formula, symmetry, functional, energy above hull [meV/atom], cohesive energy [eV/atom], states at Fermi level [per eV per atom], unenhanced Sommerfeld coefficient [mJ/(mol K²)], density [g/cm³], formation energy with spin-orbit coupling [eV/atom]
tetragonal Pt6ZnBi intermetallic, "P4/mmm, tetragonal", r²SCAN, 45, 4.95, 0.51, 9.60, 18.58, -0.158